Within r²SCAN, GdZrSb [No. 139] is found to have a volume of the conventional unit cell (12 atoms) of 310.7 Å³.
V4ZnGaN2 [No. 187] was studied in r²SCAN, where its volume of the unit cell equals 92.88 Å³, its number of formula units Z equals 1 and its volume per atom equals 11.61 Å³.
Within HSE06, Ca2NiIn [No. 123] is found to have a unit cell volume of 97.24 Å³ and a number of formula units Z of 1.
zinc-blende ZnS was studied in LDA, where its volume of the conventional unit cell equals 149.6 Å³ and its number of formula units Z equals 4.
Within r2SCAN+rVV10, La5As4Te [C2/m] is found to have a unit-cell volume of 604.2 Å³ and a number of formula units Z of 2.
Within r2SCAN+D4, As10Se3 [R-3m] is found to have a unit-cell volume (hexagonal axes, Z = 3) of 884.5 Å³ and a volume per atom of 22.68 Å³.
Within BLYP, Ba2YCu3O7 [Pmmm] is found to have a conventional cell volume of 185.8 Å³ and a number of atoms in the cell of 13.
In4SbN3 [Pm-3m] was studied in SCAN+rVV10, where its unit-cell volume (Z = 1) equals 136.7 Å³ and its volume per atom equals 17.08 Å³.
Within r2SCAN+rVV10, K2PbO3 [C2/m] is found to have a conventional cell volume (24 atoms) of 385.2 Å³.
Within optB88-vdW, TeSe2 [No. 5] (remark: doubtful: it relaxed to a cell whose proportions differ from the given one's by over 8%) is found to have a volume of the conventional unit cell of 175.3 Å³, a number of formula units Z of 2 and a volume per atom of 29.22 Å³.
Within PET-OMat-S (machine-learned potential), InGaAl3P5 [No. 160] is found to have a unit cell volume (hexagonal axes) of 657.4 Å³ and a number of formula units Z of 3.
GeMnSe4 [No. 12] was studied in r2SCAN+rVV10, where its conventional cell volume (Z = 2) equals 262.4 Å³.